First-principles data

[DFT (r2SCAN)] a-Si0.4N0.4O0.2, C_{i} defect, site-averaged, EF at VBM, referenced to graphite (remark: the same calculation in HSE06 failed its lab check in oxides; a learned potential made the glass): ΔEf (charge state +2) = 2.29 eV, ΔEf (charge state +1) = 3.03 eV, ΔEf (charge state 0) = 3.40 eV, ΔEf (charge state -1) = 5.57 eV, ΔEf (charge state -2) = 8.15 eV
[DFT (r2SCAN)] a-O0.6La0.4, Ce_{La} defect, site-mean value, Fermi energy at the valence band edge, chemical potentials from face-centered cubic cerium and double hexagonal close-packed lanthanum (remark: the same calculation in HSE06 failed its lab check; a learned potential made the glass): ΔEf (charge state +1) = -2.32 eV, ΔEf (charge state 0) = 0.02 eV
[DFT (r2SCAN)] a-O0.6Al0.4, P_{O} defect, averaged across sites, EF - E_VBM = 0 eV, reservoirs: black phosphorus and O2 molecules (remark: the same calculation in HSE06 failed its lab check; a learned potential made the glass): ΔEf (charge state +1) = 5.21 eV, ΔEf (charge state 0) = 7.11 eV, ΔEf (charge state -1) = 9.47 eV
[RPA+ on r2SCAN's orbitals] GeO2, neutral O vacancy, rutile, charge 0 (remark: this method missed its lab check): formation energy relative to ½ O2(g) = 5.31 eV
[DFT (r2SCAN)] a-O0.6667Hf0.3333, La_{Hf} defect, average over sites, Fermi level at the valence band maximum, elemental references dhcp lanthanum and hcp hafnium (remark: the same calculation in HSE06 failed its lab check; a learned potential made the glass): ΔEf (charge state 0) = 2.88 eV, ΔEf (charge state -1) = 3.33 eV
[DFT (r2SCAN)] a-O0.5714In0.1429Ga0.1429Zn0.1429, W_{In} defect, averaged over sites, EF = E_VBM, chemical potentials from bcc W and tetragonal In (remark: the same calculation in HSE06 failed its lab check; a learned potential made the glass): ΔEf (charge state +3) = -5.02 eV, ΔEf (charge state +2) = -3.28 eV
[DFT (r2SCAN)] a-O0.6667Sn0.3333, P_{Sn} defect, averaged over sites, EF = E_VBM, μ_P from black P, μ_Sn from grey Sn (remark: the same calculation in HSE06 failed its lab check; a learned potential made the glass): ΔEf (charge state +1) = -2.65 eV
[DFT (r2SCAN)] a-O0.75W0.25, Cl_{O} defect, site-averaged, EF − E_VBM = 0, reservoirs: Cl2 molecules and O2 molecules (remark: the same calculation in HSE06 failed its lab check; a learned potential made the glass): ΔEf (charge state +1) = -0.17 eV, ΔEf (charge state 0) = 2.34 eV, ΔEf (charge state -1) = 5.05 eV
[DFT (r2SCAN)] a-O0.7143Nb0.2857, Ta_{Nb} defect, site-averaged value, EF = Ev, elemental references Ta and Nb, each in the A2 (bcc) structure (remark: the same calculation in HSE06 failed its lab check; a learned potential made the glass): ΔEf (charge state +1) = -1.00 eV, ΔEf (charge state 0) = -0.66 eV, ΔEf (charge state -1) = 2.49 eV, ΔEf (charge state -2) = 5.66 eV
[DFT (r2SCAN)] a-N-Si (42.9 at.% Si, balance N), Ir_{Si} defect, site-averaged, EF at VBM, μ from fcc Ir and elemental Si (remark: the same calculation in HSE06 failed its lab check in oxides; a learned potential made the glass): ΔEf (charge state +1) = 5.67 eV, ΔEf (charge state 0) = 6.05 eV, ΔEf (charge state -1) = 7.23 eV, ΔEf (charge state -2) = 9.48 eV, ΔEf (charge state -3) = 12.11 eV
[DFT (r2SCAN)] a-O0.6667Zr0.1667Si0.1667, H_{O} defect, site-averaged, EF − E_VBM = 0, reservoirs: H2 molecules and O2 molecules (remark: the same calculation in HSE06 failed its lab check; a learned potential made the glass): ΔEf (charge state +1) = 1.91 eV, ΔEf (charge state 0) = 5.78 eV, ΔEf (charge state -1) = 9.60 eV
[DFT (r2SCAN)] a-O0.6Ga0.4, Pt_{Ga} defect, Δμ_Pt = 0 (fcc Pt), Δμ_Ga = 0 (α-Ga), EF − E_VBM = 0, site average (remark: the same calculation in HSE06 failed its lab check; a learned potential made the glass): ΔEf (charge state +1) = 3.59 eV, ΔEf (charge state 0) = 5.02 eV, ΔEf (charge state -1) = 6.83 eV, ΔEf (charge state -2) = 10.12 eV, ΔEf (charge state -3) = 13.05 eV